Simulation summary

| compound | space group | method | result |
|---|---|---|---|
| triclinic BaCrP₂O₇ | P-1, No. 2 | DFT-r2SCAN | unit cell volume 289.2 Å³; number of formula units Z 2 |
| AuSbS2 | Pnma | r²SCAN+D3(BJ) | unit cell volume (16 atoms) 369.3 Å³; volume per atom 23.08 Å³ |
| tetragonal Mn₆ZnGeC₂ | P4/mmm, No. 123 | DFT (LDA) | unit cell volume 103.4 Å³; number of atoms in the cell 10 |
| rhombohedral In₂NSb | R3m, No. 160 | PET-MAD-S 1.6 (machine-learned potential) | unit cell volume (hexagonal axes) 286.1 Å³; number of formula units Z 3 |